1. BaMgSn2 (Pnma): HSE06 computed band gap 0.00 eV
2. Ag(C8H6ON4S)(PF6) (Cm): r²SCAN+rVV10 and r²SCAN position of the strongest Raman peak 1079 cm^-1, % of total integrated Raman intensity in the dominant peak 11, scattering efficiency of the strongest Raman-active phonon 310 ×10⁻⁹ per cm per sr, summed Raman efficiency ΣS_i (all peaks) 3000 ×10⁻⁹ per cm per sr, average ion-clamped dielectric constant 3.09
3. Co6Pt2FeNi (Amm2): PET-OMat-S (machine-learned potential) formation enthalpy 0.01 eV per atom
4. La4CS3 (P2/c): r2SCAN DOS at E_F 0.39 per eV per atom